crystal & expt. & theory & remark & result \\
\hline
Ag$_{3}$Sn(001) (Pmmn) contact on HfO$_{2}$(001) (P4$_{2}$/nmc), fit 3 & - & r2SCAN+rVV10 with HSE06 band edges & this method failed a lab check: a barrier's change between two metals on one substrate & barrier height Φ$_{Bn}$ 1.68 eV; barrier height Φ$_{Bp}$ 4.62 eV \\
GaS monolayer in contact with Ag(110) & - & r2SCAN+rVV10 with HSE06 band edges & this method failed a lab check: a barrier's change between two contacts, against spectra & barrier height Φ$_{Bn}$ 0.395 eV; barrier height Φ$_{Bp}$ 2.88 eV \\
P63/mmc Zr3Al3C5(0001) on Pnma SrZnO2(100), fit 2 & - & r2SCAN+rVV10 with HSE06 band edges & this method failed a lab check: a barrier's change between two metals on one substrate & barrier height Φ$_{Bn}$ 1.94 eV; barrier height Φ$_{Bp}$ 1.92 eV \\
Fm-3m Ag(111) on Pna21 MgGeN2(010) & - & r2SCAN+rVV10 with HSE06 band edges & this method failed a lab check: a barrier's change between two metals on one substrate & barrier height Φ$_{Bn}$ 2.06 eV; barrier height Φ$_{Bp}$ 2.10 eV \\
RuO$_{2}$(100) (P4$_{2}$/mnm) contact on SrZrO$_{3}$(100) (Pm-3m) & - & r2SCAN+rVV10 with HSE06 band edges & this method failed a lab check: a barrier's change between two metals on one substrate & barrier height Φ$_{Bn}$ 2.88 eV; barrier height Φ$_{Bp}$ 1.97 eV \\
Nb$_{2}$AlC(0001) (P6$_{3}$/mmc) contact on SiSe$_{2}$(100) (Ibam) & - & r2SCAN+rVV10 with HSE06 band edges & this method failed a lab check: a barrier's change between two metals on one substrate & barrier height Φ$_{Bn}$ 1.40 eV; barrier height Φ$_{Bp}$ 1.25 eV \\
YbHg(100) (Pm-3m) contact on KLaO$_{2}$(10-14) (R-3m) & - & r2SCAN+rVV10 with HSE06 band edges & this method failed a lab check: a barrier's change between two metals on one substrate & barrier height Φ$_{Bn}$ 0.219 eV; barrier height Φ$_{Bp}$ 4.91 eV \\
Nb contact to GaAs(110) & Nb on GaAs: Schottky barrier for electrons 0.77 eV (film, 1e+16 carriers per cm³, MOCVD-grown GaAs, metal deposited in UHV, I-V) & r2SCAN with HSE06 band edges & this method failed a lab check: a barrier's change between two contacts on one III–V crystal; this method failed a lab check: a barrier's change between two nitrides or other such compounds on Si or Ge & barrier height Φ$_{Bn}$ 0.90 eV; barrier height Φ$_{Bp}$ 0.33 eV \\
Cr3Si on AlGaAs2(001) & - & r2SCAN with HSE06 band edges & this method failed a lab check: a barrier's change between two contacts on one III–V crystal; this method failed a lab check: a barrier's change between two nitrides or other such compounds on Si or Ge & barrier height Φ$_{Bn}$ 1.09 eV; barrier height Φ$_{Bp}$ 0.65 eV \\
Tm contact to Ga$_{2}$AsP(001) & - & r2SCAN with HSE06 band edges & this method failed a lab check: a barrier's change between two contacts on one III–V crystal; this method failed a lab check: a barrier's change between two nitrides or other such compounds on Si or Ge; 4f levels left out & barrier height Φ$_{Bn}$ 0.48 eV; barrier height Φ$_{Bp}$ 1.33 eV \\
I4/mcm CuAl2(101) on P-3m1 SrZn2P2(10-11) & - & r2SCAN+rVV10 with HSE06 band edges & this method failed a lab check: a barrier's change between two metals on one substrate & barrier height Φ$_{Bn}$ 0.58 eV; barrier height Φ$_{Bp}$ 0.87 eV \\
amorphous B0.6Hf0.4O1.7 on monolayer MoTe2 & - & r2SCAN with hybrid band edges & a learned potential made the glass; this method failed its lab check & electron tunneling barrier 2.137 eV; hole tunneling barrier 4.378 eV \\
Pnma NiSi(111) on I-42d ZnSnSb2(110) & - & r2SCAN+rVV10 with HSE06 band edges & this method failed a lab check: a barrier's change between two metals on one substrate & barrier height Φ$_{Bn}$ 0.316 eV; barrier height Φ$_{Bp}$ 0.0460 eV \\